Calculated properties

formula; symmetry; method; result
NiGe₂; Fm-3m, no. 225; PBEsol; "cell volume 182.0 Å³; number of atoms in the cell 12"
Sn₂GeSiO₈; C2/m, no. 12; PET-MAD-S 1.6 (machine-learned potential); "cell volume 246.5 Å³; number of formula units Z 2"
GaEuBS₄; I222, no. 23; r²SCAN; cell volume (Z = 2) 294.3 Å³
TiMoSi6C8; R3m; PBEsol; "cell volume (hexagonal axes) 525.0 Å³; number of atoms in the cell 48"